According to r2SCAN meta-GGA, TmRh3C(110) (Pm-3m, no. 221) (top layer 2 Rh, then TmRhC) has an electron work function of 4.01 eV.
At the HSE06 hybrid DFT level, TaNbMoCr(110) (F-43m, no. 216) (4.4-Å-thick slab) shows an electron work function of 4.50 eV.
At the r2SCAN meta-GGA level, Nb3Sb(211) (Pm-3n, no. 223) (top layer Nb, then NbSb) shows an electron work function of 3.80 eV.
According to r2SCAN meta-GGA, the (101) surface of SrRu2SiP (I4mm) (ending in P over Ru) has an electron work function of 4.34 eV.
At the r2SCAN meta-GGA level, CaMg4Au(001) (Pmma, no. 51) (top layer Ca, then 2 Mg) shows an electron work function of 2.98 eV.
According to r2SCAN+rVV10, HgGeSe(201) (C2/m, no. 12) (top layer Hg, then Ge) has an electron work function of 4.34 eV.
At the r2SCAN meta-GGA level, L12 Fe3Ge(221) shows an electron work function of 4.30 eV.
At the r2SCAN meta-GGA level, MoSn2(0001) (P6222, no. 180) (top layer a half layer of Sn, then Sn) shows an electron work function of 4.52 eV.
According to r2SCAN meta-GGA, Sc2Ni3P4(112) (P-4m2, no. 115) (non-spin-polarized) has an electron work function of 4.34 eV.
According to r2SCAN meta-GGA, HfZr2Cu(110) (P4/mmm, no. 123) (6.7-Å-thick slab) has an electron work function of 3.84 eV.
At the r2SCAN meta-GGA level, Ca4GaSe3(101) (Cmcm, no. 63) shows an electron work function of 2.94 eV.
At the r2SCAN meta-GGA level, CaPtZn(210) (Pnma, no. 62) shows an electron work function of 3.29 eV.
According to r2SCAN+rVV10, rock-salt YTe(111) (Fm-3m, no. 225) (top layer Y, then Te) has an electron work function of 3.67 eV.
At the r2SCAN meta-GGA level, La4Ge3(100) (I-43d, no. 220) (top layer a half layer of Ge, then 2 La) shows an electron work function of 1.99 eV.
At the DFT-LDA level, LaPtAlSi2(100) (I4mm, no. 107) (13.0-Å-thick slab) shows an electron work function of 4.11 eV.
At the r2SCAN+SOC level, the (0001) surface of EuHg3 (P63/mmc) (5.0 Å film) (remark: not the ground state) shows an electron work function of 3.61 eV.
According to r2SCAN+rVV10, SnGeSbP(110) (P4mm, no. 99) has an electron work function of 4.38 eV.
According to r2SCAN meta-GGA, Ti3SnN2(10-10) (P63/mmc, no. 194) has an electron work function of 3.35 eV.
According to DFT (PBEsol), the (001) surface of BaSr2Pd (Cmcm) (10.4 Å film) has an electron work function of 2.50 eV.
According to r2SCAN meta-GGA, the (111) surface of Ti2BC (Cmcm) has an electron work function of 4.19 eV.
At the DFT (PBEsol) level, Sc5Ni4Si6(013) (Immm, no. 71) (non-spin-polarized) shows an electron work function of 3.71 eV.
According to r2SCAN meta-GGA, the (0001) surface of Sc5Ge3 (P63/mcm) has an electron work function of 2.63 eV.
According to r2SCAN+rVV10, NiAgBi2(01-12) (P-3m1, no. 164) (non-spin-polarized) has an electron work function of 4.35 eV.
According to r2SCAN meta-GGA, the (31-1) surface of Y2Hf2N3 (C2/m) (ending in Hf over Y2N3) has an electron work function of 3.03 eV.
At the HSE06 hybrid DFT level, Mg2Y3(110) (P4/mmm, no. 123) (10.4-Å-thick slab) shows an electron work function of 3.35 eV.
At the r2SCAN meta-GGA level, La2InGe2(210) (P4/mbm, no. 127) (top layer Ge, then Ge and La) shows an electron work function of 3.43 eV.
According to r2SCAN meta-GGA, pyrite-type PdN2(100) has an electron work function of 4.33 eV.
According to r2SCAN meta-GGA, Nb3As(110) (P42/n, no. 86) (top layer Nb, then Nb and Nb) has an electron work function of 3.42 eV.
According to DFT (PBEsol), Mg2Pt4Pd2B(101) (I4/mmm, no. 139) (9.3-Å-thick slab) has an electron work function of 5.10 eV.
According to DFT (PBEsol), CaNiSiGe2(100) (I4mm, no. 107) (8.4-Å-thick slab) has an electron work function of 4.19 eV.
At the DFT (PBEsol) level, the (310) surface of Ti3Cu2O (P4132) shows an electron work function of 3.96 eV.
At the r2SCAN meta-GGA level, a slab model of the (10-10) surface of ScInTe2 (slab thickness of about 11 Å, surface indexed in the ordered cell) shows an electron work function of 3.75 eV.